Simulation summary

We ran r2SCAN on Co2WAl (Fm-3m) and found that its total magnetic moment is 2.95 μB/formula unit.
When cristobalite-type boron arsenate is calculated with r2SCAN, the total spin moment is 0.00 μB/formula unit.
When monoclinic Ca5(BO3)3F (#8) is calculated with r2SCAN, the magnetic moment is 0.00 μB/formula unit.
We ran PBE on monoclinic Li4BO2I3 (#4) and found that its magnetic moment is 0.00 μB/formula unit.
We ran PBEsol on tetragonal Co2Pt3Ni2 (#107) (remark: another spin order may be lower) and found that its magnetic moment is 5.88 μB/formula unit.
We ran r2SCAN+U on SrCu2O4 (I41/a) and found that its net magnetic moment per formula unit is 0.00 μB.
When tetragonal Ru4Rh5 (#139) is calculated with r2SCAN, the magnetic moment is 0.00 μB/formula unit.
We ran r2SCAN on trigonal NaMg2PS (#156) and found that its magnetic moment is 0.00 μB/formula unit.